* La2Mn2Ge2N (C2/m): r2SCAN largest sphere-integrated spin magnetisation 3.10 μB
* Cs3PaU2O9 (P-3m1): r2SCAN largest sphere-integrated spin magnetisation 0.94 μB
* Ag4MnSb2S6 (P21/c): r2SCAN largest sphere-integrated spin magnetisation 4.37 μB, mean spin splitting ⟨ΔE_s⟩ of the filled bands (topmost 1 eV) 0.028 eV, average spin splitting in the lowest 1 eV of unoccupied states 0.036 eV, relative energy of the lowest-lying non-altermagnetic spin structure (lowest altermagnet taken as zero) 0.1 meV per magnetic atom
* Ga₄Mn₂O₉ (C2/c, monoclinic): r2SCAN+U largest sphere-integrated spin magnetisation 3.35 μB, relative energy of the lowest-lying non-altermagnetic spin structure (lowest altermagnet taken as zero) -1.8 meV per magnetic atom
* Al₆Mn₂Hf₃ (Pmmn, orthorhombic): r2SCAN largest sphere-integrated spin magnetisation 2.98 μB, relative energy of the lowest-lying non-altermagnetic spin structure (lowest altermagnet taken as zero) -36 meV per magnetic atom
* ZnCr₄C₂As (P-6m2, hexagonal): r2SCAN largest sphere-integrated spin magnetisation 2.03 μB, relative energy of the lowest-lying non-altermagnetic spin structure (lowest altermagnet taken as zero) -28 meV per magnetic atom
* TiUKO₅ (C2/c, monoclinic): r2SCAN+U largest sphere-integrated spin magnetisation 0.90 μB, mean spin splitting ⟨ΔE_s⟩ of the filled bands (topmost 1 eV) 0.003 eV, average spin splitting in the lowest 1 eV of unoccupied states 0.026 eV
* Sc2MnIr5B2 (P4/mbm): r2SCAN largest sphere-integrated spin magnetisation 3.75 μB, mean spin splitting ⟨ΔE_s⟩ of the filled bands (topmost 1 eV) 0.016 eV, average spin splitting in the lowest 1 eV of unoccupied states 0.018 eV, maximum spin polarisation of the current 0.0 %, relative energy of the lowest-lying non-altermagnetic spin structure (lowest altermagnet taken as zero) 3.2 meV per magnetic atom